DFT results

We ran DD-RSH-CAM with spin-orbit coupling on BaLaCuTe3 in #62 and found that its calculated excess of the least direct gap over the band gap by DD-RSH-CAM is 0.00 eV. When alpha-Zn2V2O7 is calculated with DD-RSH-CAM with spin-orbit coupling, the calculated excess of the least direct gap over the band gap by DD-RSH-CAM is 0.11 eV. When SrThAs2 in #227 is calculated with DD-RSH-CAM with spin-orbit coupling, the calculated excess of the least direct gap over the band gap by DD-RSH-CAM is 0.00 eV. We ran DD-RSH-CAM with spin-orbit coupling on Sr3Ga2As4 in C2/c and found that its calculated excess of the least direct gap over the band gap by DD-RSH-CAM is 0.11 eV.